With LDA, we obtain for a neutral C vacancy (next to 4 Nb and 2 Ta) in TiNb4TaC6 (space group P1) (36-atom cell, from the pure elements) (remark: doubtful: it includes the strain energy of another functional's geometry) a defect formation energy of 0.4 eV.

Calculations on orthorhombic Mg2Pt3Cu (space group No. 65) with r2SCAN yield a magnitude of e²qQ/h at the Cu site of 8.36 MHz and a highest zero-field quadrupole resonance frequency of the Cu nuclei of 4.38 MHz.

With r2SCAN, we obtain for hexagonal BaNi3Al2 (space group No. 191) a reflectance at a wavelength of 450 nm of 39 %, a reflectance at a wavelength of 550 nm of 49 %, a reflectance at a wavelength of 633 nm of 63 % and a reflectance at a wavelength of 650 nm of 65 %.

Calculations on monoclinic KMg6(P3O10)(P2O7)2 (space group No. 11) with r2SCAN yield a volume per atom of 11 Å³ per atom.